crystal  space group  case  method  remark  result
Mn6Co5Ir  Immm  -  r²SCAN  -  density of states at the Fermi level 0.71 per eV per atom
Ho2Si4CN6  #14  N_C center, in the growth that favours it most  r2SCAN with HSE06 band edges  -  energy of defect formation with the Fermi level at the gap centre -0.12 eV
amorphous Sn0.3333O0.6667  -  Cl_i center  HSE06  this method missed its lab check; a learned potential made the glass; only 3 of 6 sites gave a value; often inside a band  site-to-site standard deviation of the vertical transition level (0 → -1) relative to the valence band maximum 0.11 eV
SnInF6  #225  -  r²SCAN  -  density of states at the Fermi level 0.17 per eV per atom
F-43m GaAs(100) on Fd-3m ZnCr2O4(100)  -  -  r2SCAN+rVV10 with HSE06 band edges  -  band offset VBM(film) − VBM(substrate) 1.67 eV; band offset CBM(film) − CBM(substrate) -1.28 eV
Zn2CdMg2Te5  #119  (100)-oriented surface, 4.4 Å film  TM  doubtful: it includes the strain energy of another functional's geometry  surface formation energy 0.32 J/m^2
cubic perovskite EuCsF3  -  -  r²SCAN  -  cesium 5p occupation number per atom 5.9; occupied Cs 5p band centre relative to E_F -11.92 eV; europium 5d occupation number per atom 0.7; occupied Eu 5d band centre relative to E_F -8.00 eV; europium 4f occupation number per atom 6.9; occupied Eu 4f band centre relative to E_F -0.16 eV
cubic PbS (111) covered by rhombohedral Bi2Te3 (0001)  -  -  r2SCAN+rVV10  -  interface separation energy 0.31 J/m^2; d_min (film–substrate) 3.52 angstrom
Ti2In3FeO10  #4  (101)-oriented surface, O-terminated, with O and TiO2 beneath, from the bulk band edges  r2SCAN+U  -  surface ionization potential (IP) 6.87 eV
TaV5Pt2  P-4m2  -  r²SCAN  metallic, and in good metals electrons carry most of the heat  ratio of bulk modulus to shear modulus 1.88; compressional wave velocity 5.50 km/s; S-wave velocity V_S 3.07 km/s; mean sound velocity v_m 3.41 km/s; Debye temperature θ_D 417 K; κ_min 1.1 W/(m K)
chalcopyrite AlAgTe2  -  -  r²SCAN  -  mass per unit volume 5.27 g/cm^3; energy relative to competing phases -49 meV atom⁻¹; cohesive energy 3.19 eV per atom
NiNdSi2  #63  -  r²SCAN  -  elastic shear modulus 74 GPa; Young's modulus E 185 GPa